Simulation summary

[RPA, on RPBE's structures] (101) Ni2B surface (I4/mcm, tetragonal), sites: 1: adsorption energy ΔE_ads of H at the random-phase approximation (RPA) level = -0.29 eV